r²SCAN run on Ti4C3N (Pm-3m), neutral N vacancy, N-rich finished: unrelaxed formation energy = 3.86 eV, change of net moment = 0.0 μB
r2SCAN+U run on Na₂MnTiF₈ (Cmmm, No. 65) finished: effective density of valence states at 300 K = 2.7e+20 per cm³, distance to the next valence band of its spin = 1.40 eV, distance to the valence top of the other spin = 2.90 eV
DD-RSH-CAM run on BaMg(CO₃)₂ (R-3, No. 148), point defect V_O finished: transition level above valence band (-1/-2) = 8.46 eV, transition level below conduction band (-1/-2) = 0.57 eV
r2SCAN+U run on Ag2MnF6 (C2/m) finished: hole mass (at 11° from c) = 1.6 m_e, hole mass (at 11° from the normal to the bc plane) = 9.6 m_e, hole mass (along b) = 14 m_e
r2SCAN with HSE06 band edges run on CoSbS₃ (Pnma, No. 62), point defect V_S, on the 4c site with fractional coordinates (0.28, 0.25, 0.21) (remark: further charges may be stable) finished: unpaired electrons (charge 0) = 0.00, unpaired electrons (charge -1) = 1
HISS run on TaPd₆Cu₅, (010) slab, ~12 Å thick ({110} of the parent tetragonal lattice) finished: work function = 4.49 eV
r2SCAN+rVV10 run on AlBr₂Cl (Amm2, No. 38) finished: electron mass (along a) = 0.55 m_e, electron mass (along c) = 0.68 m_e, electron mass (along b) = 0.75 m_e
HSE06 run on Rb₄VF₆ (R-3c, No. 167) finished: sizes of the largest moments within atomic spheres (V) = 2.29 μB